r2SCAN+U run on maricite sodium iron(II) phosphate finished: rigidity modulus = 46.7 GPa, E = 120 GPa, Poisson's ratio σ = 0.29, ρ_calc = 3.72 g cm⁻³, bulk modulus (K) = 94.5 GPa, elastic anisotropy index Aᵁ = 0.37 [lab value: density 3.66 g/cm³ (maricite, measured specific gravity, natural mineral)]
r2SCAN+rVV10 run on Lu2HfS5 (C2/m) finished: rigidity modulus = 31 GPa, E = 76 GPa
r²SCAN run on VFeRuGe (F-43m) finished: rigidity modulus = 76 GPa, E = 205 GPa
r2SCAN+rVV10 run on SrAl2Te2Se2 (Cccm) finished: rigidity modulus = 14.7 GPa, E = 38.0 GPa, Poisson's ratio σ = 0.29, ρ_calc = 4.37 g cm⁻³, bulk modulus (K) = 29.6 GPa, elastic anisotropy index Aᵁ = 2.8